## triclinic C5H10N10O2 (P-1, No. 2)
r2SCAN+rVV10 results
electrons per atom (filled shells, C 2p): 2.7
band centre from the valence band top (filled shells, C 2p): -5.06 eV
electrons per atom (filled shells, H 1s): 0.7
band centre from the valence band top (filled shells, H 1s): -5.51 eV
electrons per atom (filled shells, O 2p): 4.4
band centre from the valence band top (filled shells, O 2p): -3.03 eV

## monoclinic Tl2Ag2PdO6 (C2/m, No. 12)
r²SCAN results
electrons per atom (filled shells, Tl 6s): 0.9
band centre from the valence band top (filled shells, Tl 6s): -5.57 eV
electrons per atom (filled shells, Tl 6p): 0.7
band centre from the valence band top (filled shells, Tl 6p): -3.73 eV
electrons per atom (filled shells, Ag 4d): 9.7
band centre from the valence band top (filled shells, Ag 4d): -2.47 eV